Within r2SCAN+rVV10, a (111) slab of full-Heusler Sr2AuBi is found to have a surface ionization potential (IP) of 2.92 eV. Within r2SCAN meta-GGA, a (001) slab of ScMn2BC (Cmcm, orthorhombic) (terminated by a half layer of ScB over Mn) is found to have a tensile surface stress τ averaged over in-plane directions of -0.2 N/m. A substitutional vanadium impurity at the Cd site in Cd2TeSe (I-42d, tetragonal) was studied in r2SCAN+rVV10 with HSE06 band edges, where its luminescence band width at 300 K for capture of a hole by the defect with charge 0 equals 0.30 eV. LaSiNbO6 (P-31c, trigonal) was studied in DFT (PBEsol) (remark: without LO-TO splitting), where its ω_max(Γ) equals 780 1/cm. Within r2SCAN+rVV10, 1T-PtTe2(0001) grown on hexagonal AcBr3(10-10) (remark: this method failed a lab check: work of separation) is found to have an ideal work of separation of 0.141 J/m^2. A (010) film of AcLaS4 (about 8 Å thick (on the ordered crystal's own axes), with Sc for the outermost Ac) was studied in HSE06 hybrid DFT, where its theoretical E_gap equals 2.01 eV. SrGa3Al4 (P4/mmm) was studied in r2SCAN meta-GGA, where its unscreened intraband plasma energy equals 4.69 eV, its lowest principal unscreened plasma frequency equals 2.17 eV, its lowest plasmon energy equals 13.67 eV, its LSPR quality factor −ε′/ε″ (λ = 633 nm) equals 0.11, its solar absorptance of an opaque sample equals 36 % and its daylight transmittance of a 10 nm film equals 15 %. A (11-20) slab of Ti-Zn-Ga compound TiZnGa (P6_3/mmc, hexagonal) (film thickness 8.4 Å) was studied in mBEEF, where its vacuum work function equals 4.67 eV. Within HSE12s, MgBAsO5 (P3121) is found to have a theoretical Eg (direct) of 5.078 eV. Within HSE06 hybrid DFT, Cu2MnSiSe4 (I-42m, tetragonal) ((001)-plane biaxial strain: -0.8%) is found to have an out-of-plane strain normal to (001) of 1.004 %. Within r2SCAN meta-GGA, Ba2LaSbO6 (R-3, rhombohedral) is found to have an E_f of -2.86 eV/atom. RbNiCoF6 (rubidium nickel cobalt fluoride) (Imma, orthorhombic) was studied in r2SCAN+U, where its maximum on-site magnetic moment equals 3.13 μB, its magnetic polarization J equals 0.18 T and its energy of the lowest non-ferromagnetic order relative to the ferromagnetic state equals -57 meV per magnetic atom.